First-principles data

Task: estimate the DFT-r2SCAN result for the Sb 3d core level of Bi2SbTe3 (space group P-3m1) (reference: antimony, in space group 166).
Answer: core-electron binding energy (CEBE) measured from the Fermi level 528.20 eV, XPS binding energy shift 0.00 eV, initial-state CLS -0.22 eV and screening contribution to ΔE_B 0.22 eV

Q: What does DFT-r2SCAN give for the inner-shell 2p electrons of Ti atoms in Ti2Ge3Si (space group Pmma) (reference: titanium, in space group 194)?
A: The core-electron binding energy (CEBE) measured from the Fermi level is 454.26 eV, the XPS binding energy shift is 0.46 eV, the initial-state CLS is 0.44 eV and the screening contribution to ΔE_B is 0.01 eV.